Calculated properties

r²SCAN predicts that Bi2ZnO5 (Pbca) has an energy above hull (E_hull) of 33 meV atom⁻¹, a cohesive energy of 3.73 eV per atom, a volumetric mass density of 8.39 g/cm3 and a DFT+SOC formation energy of -1.087 eV per atom.

r2SCAN+rVV10 gives Sn3Se2S2 (C2/m) an energy above hull (E_hull) of 44 meV atom⁻¹, a cohesive energy of 3.59 eV per atom, a volumetric mass density of 4.92 g/cm3 and a DFT+SOC formation energy of -0.445 eV per atom.

r²SCAN gives Ca6SrBa12 (R-3) an energy above hull (E_hull) of 26 meV atom⁻¹, a cohesive energy of 2.02 eV per atom and a volumetric mass density of 2.96 g/cm3.

r²SCAN predicts that Be2TlRb3F8 (P-3m1) has an energy above hull (E_hull) of 45 meV atom⁻¹, a cohesive energy of 4.45 eV per atom, a volumetric mass density of 4.22 g/cm3 and a DFT+SOC formation energy of -3.084 eV per atom.

r2SCAN+U gives V3O4F2 (Pc) an energy above hull (E_hull) of 2 meV atom⁻¹ and a volumetric mass density of 4.45 g/cm3.

r2SCAN+rVV10 predicts that C11H11N3O2 (P-1) has an energy above hull (E_hull) of 351 meV atom⁻¹, a cohesive energy of 4.86 eV per atom and a volumetric mass density of 1.44 g/cm3.

r²SCAN gives ZnCaGe2O6 (C2/c) an energy above hull (E_hull) of 35 meV atom⁻¹, a cohesive energy of 4.96 eV per atom and a volumetric mass density of 4.32 g/cm3.

r2SCAN+U gives Ce2Ge3O9 (P-1) an energy above hull (E_hull) of 0.0 meV atom⁻¹ and a volumetric mass density of 6.16 g/cm3.

r2SCAN+U+rVV10 gives NiAgKCl6 (P312) an energy above hull (E_hull) of 80 meV atom⁻¹ and a volumetric mass density of 2.94 g/cm3.

r²SCAN predicts that CuSmTeS (Pbca) (remark: 4f levels left out) has an energy above hull (E_hull) of 0.0 meV atom⁻¹, a volumetric mass density of 6.82 g/cm3 and a DFT+SOC formation energy of -1.392 eV per atom.

r2SCAN+U+rVV10 predicts that FeI3Br4 (Imm2) has an energy above hull (E_hull) of 132 meV atom⁻¹, a volumetric mass density of 3.93 g/cm3 and a DFT+SOC formation energy of -0.226 eV per atom.

r2SCAN+U predicts that Li2Ni5O10 (C2/m) has an energy above hull (E_hull) of 53 meV atom⁻¹ and a volumetric mass density of 4.66 g/cm3.